Cm<sub>2</sub>SiI<sub>2</sub> (space group P-3m1) was studied in r2SCAN+rVV10, where its EFG V<sub>zz</sub> (Si) equals -0.48 ×10²¹ V/m², its η<sub>Q</sub>(Si) equals 0.00, its EFG V<sub>zz</sub> (I) equals 1.26 ×10²¹ V/m², its η<sub>Q</sub>(I) equals 0.00, its I quadrupolar coupling magnitude equals 21.0 MHz and its highest-frequency I NQR line equals 6.31 MHz. Within r²SCAN, RhSnY (space group Pnma) is found to have an EFG V<sub>zz</sub> (Y) of 2.65 ×10²¹ V/m², a η<sub>Q</sub>(Y) of 0.41, an EFG V<sub>zz</sub> (Rh) of 9.72 ×10²¹ V/m², a η<sub>Q</sub>(Rh) of 0.47, an EFG V<sub>zz</sub> (Sn) of 13.1 ×10²¹ V/m² and a η<sub>Q</sub>(Sn) of 0.42.